When niobium dioxyfluoride (Imma) is calculated with r2SCAN, the unit cell volume (Z = 4) is 243.4 Å³ and the volume per atom is 15.21 Å³.
We ran SevenNet-l3i5 (machine-learned potential) on CCoHo (P42/mmc) and found that its conventional cell volume is 89.50 Å³ and its number of formula units Z is 2.